DFT results

[PBEsol+DMFT] PdBiSn (R3m): Sommerfeld coefficient = 3.156 mJ/(mol K²)
[PBEsol+DMFT] TaRhRu₂ (#119): Sommerfeld coefficient = 10.040 mJ/(mol K²)
[PBEsol+DMFT] ScNb2Mg (P4/mmm): Sommerfeld coefficient = 10.772 mJ/(mol K²)
[PBEsol+DMFT] Rh2CdLi3 (Cmmm): Sommerfeld coefficient = 8.946 mJ/(mol K²)